First-principles data

crystal & symmetry & theory & result \\
\hline
BaMn₂AsN₂ & P1̄, triclinic & r²SCAN & mean Bader charge on barium atoms 1.52 e; mean Bader charge on manganese atoms 1.01 e; mean Bader charge on arsenic atoms -0.97 e; mean Bader charge on nitrogen atoms -1.29 e \\
intermetallic SrY₄Pd₅ & P4/mmm, tetragonal & r²SCAN & bare plasma frequency ωpl 5.05 eV; vF,rms 6.20 ×10⁵ m/s; ρ0 × λ 12.6 ×10⁻¹⁶ Ω m²; minimum plasma frequency 3.99 eV; maximum plasma energy ħω_p 5.50 eV; figure of merit ρλ along the optimal transport axis 11.0 ×10⁻¹⁶ Ω m² \\
ZrPd15Bi4 & P4/mmm & r²SCAN & reflectivity for light of wavelength 450 nm 60 %; reflectivity for light of wavelength 550 nm 63 %; reflectivity for light of wavelength 633 nm 64 %; reflectivity for light of wavelength 650 nm 64 % \\
intermetallic NaPt₃Ga₂ & P6/mmm, hexagonal & r²SCAN & calculated electronic band gap 0.0 eV \\